Calculated properties

crystal & symmetry & case & functional & remark & result \\
\hline
Cs2KLuSb2 & Ibam, #72 & - & hybrid DFT (HSE06) & - & calculated least direct gap 1.92 eV; calculated band gap with spin-orbit coupling 1.88 eV; calculated least direct gap with spin-orbit coupling 1.88 eV \\
ZnAlAsS & R3m, #160 & Al_Zn center & r2SCAN with HSE06 band edges & - & transition level above valence band (+1/0) 2.24 eV; transition level below conduction band (+1/0) 0.03 eV \\
YWB4 & Pbam & - & HSE06 + spin-orbit coupling & - & undoped Seebeck coefficient (c, 300 K) 336 μV/K; undoped Seebeck coefficient (c, 600 K) 169 μV/K; undoped Seebeck coefficient (c, 900 K) 94 μV/K \\
CrWO3 & P21/c, #14 & - & r2SCAN+U & - & shear modulus 71.8 GPa; Young's modulus 190 GPa; Poisson ratio 0.32; density 8.40 g/cm³; hydrostatic bulk modulus 171 GPa; universal anisotropy index 1.1 \\
Pd9SnBi2 & P4/mmm, #123 & - & DFT (r2SCAN) & - & reflectance (450 nm) 65 %; reflectance (550 nm) 65 %; reflectance (633 nm) 67 %; reflectance (650 nm) 67 % \\
glassy indium-gallium-zinc-oxygen (14.3 at.% In, 14.3 at.% Ga, 14.3 at.% Zn and 57.1 at.% O) & - & C_O center, avg. over sites & hybrid DFT (HSE06) & this method missed its lab check; a learned potential made the glass & vertical level above valence band (charge -2 to -1) 1.35 eV; vertical level below conduction band (charge -2 to -1) 1.34 eV \\
SnW2O8 & P2/c, #13 & - & Boltzmann equation in the hybrid HSE06 & - & share of the lattice thermal conductivity that is tunnelling between modes in HSE06 at 300 K 3.59 %; ratio of the best direction's lattice thermal conductivity to the worst's at 300 K by the Boltzmann equation in HSE06 1.39; lattice thermal conductivity in its worst direction at 300 K by the Boltzmann equation in HSE06 7.66 W/(m K); mean width of the phonons, as a share of their frequency, in HSE06 at 300 K 1.4 %; mean lattice thermal conductivity at 300 K by the Boltzmann equation in HSE06 8.90 W/(m K) \\
La3SiO2N3 & Fmm2 & - & DFT (r2SCAN) & signs depend on the cell's orientation & Pockels coefficient (r33) -5.46 pm/V; Pockels coefficient (r13) -2.12 pm/V; Pockels coefficient (r23) -1.83 pm/V; Pockels coefficient (r42) -1.49 pm/V; Pockels coefficient (r51) -1.39 pm/V \\
ZnV2O2F8 & P-1, #2 & - & r2SCAN+rVV10 & - & electron mass within layers 11 m_e; electron density of states mass 18 m_e; effective density of conduction states at 300 K 1.9e+21 per cm³; distance to the next conduction band 0.00 eV; hole mass 5.9 m_e; hole mass within layers 4.7 m_e \\
C6H4IN3 & P21/c, #14 & - & r2SCAN+rVV10 & - & field gradient Vzz (I) 127 ×10²¹ V/m²; field gradient's asymmetry (I) 0.08; quadrupole coupling size (I) 2106 MHz; highest NQR line (I) 631 MHz \\
Ruddlesden-Popper Ba2SnO4 & I4/mmm & (001) surface, ending in O over Ba, from the bulk band edges & DFT (r2SCAN) & - & surface ionization energy 4.0 eV \\
BaBiPuO6 & P-31c, #163 & - & r2SCAN+U & - & energy above hull 116 meV/atom; density 6.98 g/cm³ \\
Sr2Zn2As3 & C2/m, #12 & H_i center, defect formation energy minimized over growth conditions & r2SCAN with HSE06 band edges & - & formation energy with Fermi level at valence band top (charge +1) 1.22 eV; formation energy with Fermi level at valence band top (charge -1) 1.66 eV \\
Ba5As2O2 & Fmmm, #69 & - & r2SCAN+rVV10 & - & distance to the next valence band 0.00 eV \\
Hf2Co2Ga & Immm & - & r2SCAN + spin-orbit coupling & - & orbital moments (spins along b, Co) 0.072 μB; orbital moments (spins along b, Ga) 0.000 μB; orbital moments (spins along a, Co) 0.053 μB; orbital moments (spins along a, Ga) -0.002 μB \\
CaHCl2 & C2/m & - & r2SCAN+rVV10 & - & energy above hull 38 meV/atom; cohesive energy 3.86 eV/atom; density 2.04 g/cm³ \\
Cu2SiO3 & Cmc21, #36 & - & r2SCAN + spin-orbit coupling & - & undoped conductivity over relaxation time (a, 900 K) 0.00050 ×10¹⁸ per Ω m s; undoped conductivity over relaxation time (b, 900 K) 0.00043 ×10¹⁸ per Ω m s; undoped conductivity over relaxation time (c, 900 K) 0.00029 ×10¹⁸ per Ω m s \\
Ga2B2N2SbAs & Cm, #8 & - & DFT (PBEsol) & - & lowest optical phonon at the zone centre (negative if imaginary) 81.22 cm⁻¹ \\
Au7InGe2 & I4/mmm, #139 & - & DFT (r2SCAN) & - & permittivity at 633 nm (ε1) -15; permittivity at 633 nm (ε2) 12 \\
Zr3AlO & Cmcm, #63 & +1.5% (001) biaxial strain, out-of-plane dimension fixed & HSE12 & - & density of states within about 0.2 eV of the Fermi level 0.387 states/eV per atom; energy relative to the unstrained cell 8.127 meV/atom; mean in-plane stress, positive in tension 4.908 GPa \\
Ag2CdSiTeS3 & Cm, #8 & n-type conduction & r2SCAN + spin-orbit coupling & - & highest power factor over relaxation time (300 K) 1.7 ×10¹⁰ W/(m K² s); highest power factor over relaxation time (600 K) 4.8 ×10¹⁰ W/(m K² s); highest power factor over relaxation time (900 K) 9.7 ×10¹⁰ W/(m K² s) \\
zircon-type hafnium orthosilicate & - & H_i–Y_Hf complex & PBE0 & - & binding energy (positive if they attract) (Y_Hf(0) + H_i(+1) → Y_Hf–H_i(+1)) 0.23 eV; binding energy (positive if they attract) (Y_Hf(-1) + H_i(+1) → Y_Hf–H_i(0)) 0.50 eV; binding energy (positive if they attract) (Y_Hf(-1) + H_i(-1) → Y_Hf–H_i(-2)) -0.26 eV \\
ordered Sn0.75Ge0.25O2 & Pmmm, #47 & - & DFT (PBEsol) & without LO-TO splitting & highest zone-center phonon 792 cm⁻¹ \\
amorphous Zn78Si22 oxide & - & - & r2SCAN+rVV10 & a learned potential made the glass; this method failed its lab check; its conductivities tend to be low & Allen-Feldman thermal conductivity (600 K) 0.768 W/(m K) \\